MACE-MPA-0+D3(BJ) (machine-learned potential) gives ZrHfSc$_{2}$N$_{2}$O$_{4}$ (space group C2) a heat of formation of -2.87 eV/atom.
r2SCAN, against HSE06's band edges predicts that Al on In's site in InGa3O6 (space group P-1) has a depth of the donor charge transition level from the CBM of 2.96 eV and a trap depth of the deepest defect level, relative to the nearest band edge of 0.80 eV.
r2SCAN+rVV10 gives BiCdSb (space group P3m1) a free-carrier plasma energy without interband screening of 6.10 eV, a lowest of the three principal unscreened plasma energies of 5.96 eV, a lowest plasmon energy of 12.63 eV, a plasmonic FOM (−Re ε/Im ε) at 633 nm of 0.89, an opaque-surface solar absorptance α$_{sol}$ of 20 % and a daylight transmittance of a 10 nm film of 15 %.
r²SCAN predicts that Be$_{2}$BPN$_{4}$ (space group C222$_{1}$) has a r2SCAN electronic dielectric constant of 4.31.